First-principles data

amorphous Pd40Cu20Ni20P20; r2SCAN meta-GGA (remark: a learned potential made the glass); resistivity ρ at 300 K (Kubo-Greenwood) 149 micro-ohm cm
Mg2Ni12Si7 (space group P-6); r2SCAN meta-GGA; ρλ product along the least favorable axis 22.4 ×10⁻¹⁶ Ω m²
CrFe (space group Pmma); PET-OMat-S (machine-learned potential); ΔEf 0.14 eV atom⁻¹
Mo2C (space group Pbcn), dilute Ag impurity; r2SCAN meta-GGA (remark: it replaces Mo); enthalpy of solution at saturation 2.69 eV; solute-induced volume change 2.8 Å³ per solute atom
SrLaCuOsO6 (space group P1); r2SCAN meta-GGA; magnetization M 0.00 μB per atom
Ra2TeF2 (space group I4/mmm); r2SCAN+rVV10; V/N 28.6 Å^3/atom
MnCoSi (space group Pnma); GGA-PBEsol; near-Fermi-level density of states (DOS, window half-width ≈ 0.4 eV) 0.735 states/eV per atom; spin polarization around the Fermi energy -17.19 %; largest atomic spin magnetic moment 2.715 μB; vs experimental value: ordered moment 3 μB (TiNiSi type, for Mn, approximate)
HfSn2S6 (space group R-3), pressure: 0.5 GPa; rVV10; V/N 23.3 Å^3/atom
K2VBr3F (space group Immm); r2SCAN+D3(BJ)-ATM (remark: not the ground state); magnetization M 0.43 μB per atom
La5SiTe4 (space group I4/m), (001) surface, 12.7 Å film; GGA-PBEsol; electron work function 3.00 eV
K4AuICl2 (space group P2/m); r2SCAN+rVV10; electron density-of-states effective mass 0.82 m0; effective density of states for electrons at T = 300 K 1.9e+19 cm⁻³; energy difference between the first and second conduction bands 0.87 eV; effective mass (holes) 2.0 m0; hole DOS effective mass 3.4 m0; hole effective density of states (Nv) at 300 K 1.5e+20 cm⁻³
Sr6IrZn2 (space group P2_1/c); r2SCAN meta-GGA; magnetization M 0.04 μB per atom
Hf2Ir2BiSb (space group Pm); r2SCAN meta-GGA; electronic band gap at the r2SCAN level without SOC 0.49 eV
Sr2AuIn7 (space group P-4m2); r2SCAN meta-GGA; real dielectric function ε1(633 nm) -4.7; absorptive part ε2 of the complex permittivity for 633 nm light 26
Ti4ON (space group I4_1md); r2SCAN meta-GGA; reflectance at a wavelength of 450 nm 49 %; reflectance at a wavelength of 550 nm 53 %; reflectance at a wavelength of 633 nm 52 %; reflectance at a wavelength of 650 nm 53 %
Na5AuO4 (space group C2/m), calculated at 600 K; r2SCAN meta-GGA; a-axis lattice thermal conductivity of a single 100 nm grain 2.9 W m⁻¹ K⁻¹; b-axis lattice thermal conductivity of a single 100 nm grain 2.4 W m⁻¹ K⁻¹; lattice thermal conductivity along the c axis within a single 100 nm grain 3.0 W m⁻¹ K⁻¹